{"compound": "Ge1 Rb4 Se4", "space_group": "P42/nmc, no. 137", "method": "r2SCAN+rVV10", "hull distance [meV/atom]": 19, "cohesive energy per atom [eV atom⁻¹]": 3.19, "D_calc [g/cm3]": 3.78}
{"compound": "scheelite CaWO4", "system": "nitrogen-for-oxygen substitution, in the growth that favours it most", "method": "r2SCAN with HSE06 band edges", "E_form (EF at midgap) [eV]": 2.09}
{"compound": "Ag1 As1 Na2 Se4", "space_group": "I-4, no. 82", "method": "BEEF-vdW", "calculated min. direct gap [eV]": 0.779}
{"compound": "amorphous Si2N2O", "system": "interstitial H, mean over sites", "method": "r2SCAN", "remark": "the same calculation in HSE06 failed its lab check in oxides; a learned potential made the glass", "transition level ε(+/0) measured from the VBM [eV]": 2.55, "transition level ε(0/-) measured from the VBM [eV]": 1.51, "transition level ε(+/-) measured from the VBM [eV]": 2.03}